Calculated properties

PET-MAD-S 1.6 (machine-learned potential) gives PbMgSeTe (R3m) a unit cell volume (hexagonal axes, 12 atoms) of 333.1 Å³.
optB88-vdW predicts that WSeTe (P63mc, No. 186) has a unit cell volume of 141.5 Å³ and a number of atoms in the cell of 6.
r2SCAN+rVV10 predicts that YBr4O(ClO2) (Pc, No. 7) has a unit cell volume (18 atoms) of 415.1 Å³.
HSE06 gives Pt2NiIrAl6 (P3m1) a unit cell volume (Z = 1) of 152.8 Å³.
r2SCAN predicts that CuInZrS3 (P21/m, No. 11) has a unit cell volume of 265.6 Å³, a number of atoms in the cell of 12 and a volume per atom of 22.13 Å³.
r2SCAN gives Cs2Ag3Bi2 (R-3m, No. 166) a unit cell volume (hexagonal axes) of 972.1 Å³ and a number of atoms in the cell of 21.
WC predicts that α-TeO2 (P41212) has a unit cell volume (12 atoms) of 172.9 Å³.
r2SCAN gives ThB2C (R-3m, No. 166) a unit cell volume (hexagonal axes, Z = 9) of 446.4 Å³.
r2SCAN predicts that AgAs (P212121, No. 19) has a unit cell volume of 327.8 Å³ and a number of formula units Z of 8.
PET-OMAD-S (machine-learned potential) predicts that Li6SiWS8 (P-42m, No. 111) has a unit cell volume of 421.6 Å³, a number of formula units Z of 1 and a volume per atom of 26.35 Å³.
PET-OMat-S (machine-learned potential) gives KLaTi2O6 (I-42m, No. 121) a unit cell volume of 243.0 Å³ and a number of formula units Z of 2.
PBEsol gives Ca3Ta2N4 (P-3m1) a unit cell volume (Z = 1) of 124.6 Å³.